Simulation summary

When ZnHfN2 (R-3m) is calculated with DFT-r2SCAN, the unit cell volume (hexagonal axes) is 164.6 Å³ and the number of formula units Z is 3.
When Pb3P2Se6 (P-3) is calculated with DFT-PBEsol, the unit cell volume (Z = 1) is 305.8 Å³.
When Sc6Se2S3 (C2/m) is calculated with DFT-r2SCAN, the unit cell volume (22 atoms) is 435.8 Å³ and the volume per atom is 19.81 Å³.
When Y2Au3Si (R-3m) is calculated with HSE12s, the unit cell volume (hexagonal axes) is 359.8 Å³ and the number of atoms in the cell is 18.
When monoclinic AlAgSe2O8 (C2/m, #12) is calculated with DFT-PBEsol, the unit cell volume is 315.6 Å³ and the number of formula units Z is 2.
When orthorhombic Au2Na4CSe (Amm2, #38) is calculated with DFT-PBEsol, the unit cell volume is 322.9 Å³ and the number of atoms in the cell is 16.
We ran MACE-MPA-0 (machine-learned potential) on rhombohedral NiVSi4 (R-3m, #166) and found that its unit cell volume (hexagonal axes) is 254.3 Å³ and its number of atoms in the cell is 18.
We ran PET-OMAD-S (machine-learned potential) on cubic Ir6NbTa (Fm-3m, #225) and found that its unit cell volume is 468.3 Å³, its number of formula units Z is 4 and its volume per atom is 14.64 Å³.